First-principles data

At the PBEsol level, Ca3AgAu2PSb2 (Amm2) (remark: doubtful: the cell and its end members may not have kept one structure) shows an energy of mixing from Ca3Ag3PSb2 and Ca3Au3PSb2 in the P-62m structure of -1.480 meV/atom.